{"formula": "PtOF2", "sg": "P21/c", "xc": "r2SCAN+rVV10", "total spin moment [μB per formula unit]": 0.00}
{"formula": "PtNi2Co3 intermetallic", "sg": "P4/mmm, no. 123", "xc": "OFR2", "remark": "another spin order may be lower", "total spin moment [μB per formula unit]": 7.00}
{"formula": "ScSnB2", "sg": "P3m1", "xc": "r²SCAN", "total spin moment [μB per formula unit]": 0.00}
{"formula": "NiAgCu3 intermetallic", "sg": "Cm, no. 8", "xc": "LDA", "total spin moment [μB per formula unit]": 0.00}
{"formula": "strontium platinum telluride (Sr3PtTe4)", "sg": "C2/m, no. 12", "xc": "r2SCAN+rVV10", "total spin moment [μB per formula unit]": 0.00}
{"formula": "Rb2RuF6", "sg": "P-3m1", "xc": "GGA-PBE", "remark": "other calculations of this phase find no net moment", "total spin moment [μB per formula unit]": 2.00}
{"formula": "Sc9MgZr2 intermetallic", "sg": "P4/mmm, no. 123", "xc": "r²SCAN", "total spin moment [μB per formula unit]": 1.79}
{"formula": "Mg2Mn3AlTe8", "sg": "R-3m", "xc": "r²SCAN", "remark": "another spin order may be lower", "total spin moment [μB per formula unit]": 11.99}
{"formula": "cobalt nickel selenide (CoNi3Se4)", "sg": "P-43m, no. 215", "xc": "MGGAC", "total spin moment [μB per formula unit]": 1.24}
{"formula": "yttrium tantalum oxide (Y5Ta2O12)", "sg": "C2/m, no. 12", "xc": "r²SCAN", "total spin moment [μB per formula unit]": 0.00}
{"formula": "barium uranium copper oxide (Ba2UCuO6)", "sg": "I4/m, no. 87", "xc": "PBEsol+U", "remark": "other calculations of this phase find no net moment", "total spin moment [μB per formula unit]": 1.00}
{"formula": "AsSeI", "sg": "Pna21, no. 33", "xc": "r2SCAN+rVV10", "total spin moment [μB per formula unit]": 0.00}
{"formula": "iron copper germanide (Fe47CuGe16)", "sg": "I4/mmm, no. 139", "xc": "r²SCAN", "total spin moment [μB per formula unit]": 123.12}
{"formula": "inverse spinel CuFe2O4", "sg": "Imma", "xc": "HSE", "total spin moment [μB per formula unit]": 1.00}
{"formula": "LaCuOS", "sg": "P4/nmm", "xc": "HSE", "total spin moment [μB per formula unit]": 0.00}
{"formula": "indium selenide (In3Se4)", "sg": "R-3m, no. 166", "xc": "r²SCAN", "total spin moment [μB per formula unit]": 0.00}